First-principles data

rhombohedral HfNb<sub>3</sub>O<sub>6</sub> (hafnium niobium oxide) (R-3), temperature: 300, grain: 50
functional: Boltzmann equation in PET-MAD, on a structure that the potential relaxed and DFT didn't
coherence fraction κ<sub>C</sub>/κ<sub>L</sub> at 300 K (MLIP, BTE): 2.48 %
relative weight of the four-phonon channel in the scattering of phonons that carry heat, from MLIP-based Boltzmann transport at 300 K: 3.3 %
MFP below which phonons contribute 50% of κ<sub>lat</sub> at 300 K (ML potential, BTE): 90.4 nm
lattice thermal conductivity along the a axis at 300 K from the Boltzmann transport equation with a machine learning interatomic potential: 7.30 W/mK
MLIP-based phonon thermal conductivity in the b direction at 300 K from Boltzmann transport theory: 7.30 W/mK
lattice thermal conductivity κ<sub>L</sub> in the c direction at 300 K from the phonon BTE with a machine learning interatomic potential: 9.58 W/mK

Cd4SeS3 (Pmn21), N on S's site, site 2a at 0 0.83 0.11
functional: r2SCAN+rVV10 with HSE06 band edges
emission linewidth at 300 K for electron capture by the 0 charge state: 0.31 eV

Sc3GaN (Pm-3m)
functional: DFT-r2SCAN
density of states within about 0.4 eV of the Fermi energy: 0.424 states/eV per atom

orthorhombic InGaAlSb<sub>3</sub> (indium gallium aluminum antimonide) (Imm2)
functional: DFT-HSE06
calculated direct gap E<sub>g</sub>^dir: 0.95 eV

HgGe5Si2SbAs (P3m1)
functional: DFT-HSE06
calculated direct gap E<sub>g</sub>^dir: 0.40 eV

triclinic TlAgHg<sub>2</sub>Cl<sub>8</sub> (thallium silver mercury chloride) (P-1)
functional: r2SCAN+rVV10
electron band mass: 0.90 m0

orthorhombic intermetallic VPd<sub>2</sub>Au (Pmmm)
functional: DFT-r2SCAN
average volume per atom: 15.3 Å^3/atom

rhombohedral In<sub>3</sub>TeSe<sub>3</sub> (R-3)
functional: r2SCAN+rVV10
V<sub>zz</sub>(Se): -6.19 ×10²¹ V/m²
EFG asymmetry parameter η at the Se site: 0.09

(10-1)-oriented monoclinic ordered Sr<sub>0.5</sub>Ca<sub>0.5</sub>O<sub>2</sub> surface (C2)
functional: DFT-r2SCAN
surface ionisation energy: 4.73 eV

cubic Mn<sub>2</sub>Ti<sub>3</sub>O<sub>8</sub> (manganese titanium oxide) (P4<sub>3</sub>32), (110) slab
functional: DFT-r2SCAN
surface ionisation energy: 6.10 eV

Mg2P2Se6 (C2/m)
functional: r2SCAN+rVV10
hole effective mass at 4° from the normal to the ab plane: 4.7 m0
m<sub>h</sub>* perpendicular to that direction: 0.62 m0

rhombohedral Rb<sub>2</sub>ScIO<sub>6</sub> (R-3m)
functional: DFT-r2SCAN
ΔH<sub>f</sub>: -1.77 eV/atom